## AuCuGa (space group P3m1, #156)
HSEsol results
volume of the conventional unit cell (3 atoms): 44.02 Å³

## SrMgH4 (space group Cmc21, #36)
PBE results
unit cell volume: 301.5 Å³
number of formula units Z: 4
volume per atom: 12.56 Å³

## Sc3Hf (space group Pmmn, #59)
PBEsol results
unit cell volume (8 atoms): 182.3 Å³
volume per atom: 22.79 Å³

## Ni2Cu (space group P2/m, #10)
EAM (force field) results
volume of the conventional unit cell: 67.14 Å³
number of formula units Z: 2

## GeC (space group R-3m, #166)
PBEsol results
volume of the conventional unit cell (hexagonal axes, 12 atoms): 147.1 Å³

## Co14Cu (space group P42/mnm)
r2SCAN results
volume of the unit cell: 328.2 Å³
number of atoms in the cell: 30

## beta-WSi2
PBE results
cell volume V (Z = 3): 122.4 Å³

## Na2TeBr4I2 (space group I4/m)
PBEsol results
unit cell volume (18 atoms): 636.7 Å³
volume per atom: 35.37 Å³